First-principles data

According to DFT (r2SCAN), CsCu$_{4}$P$_{2}$ (R$\bar{3}$m, no. 166) has a volume of the conventional unit cell (hexagonal axes) of 378.8 Å³ and a number of atoms in the cell of 21.
At the DFT (r2SCAN) level, Nb5Cr4Al (P4/mmm) shows a volume of the unit cell of 152.6 Å³ and a number of formula units Z of 1.
According to r2SCAN+rVV10, C$_{24}$H$_{19}$NO$_{5}$S (P1, no. 1) has a cell volume of 478.5 Å³ and a number of atoms in the cell of 50.
According to DFT (LDA), Sr$_{2}$TiMnS$_{6}$ (Fm$\bar{3}$m, no. 225) has a conventional cell volume (40 atoms) of 773.4 Å³ and a volume per atom of 19.33 Å³.